Simulation summary

* B3N2P (space group #119): DFT (PBEsol) computed min. direct gap 1.456 eV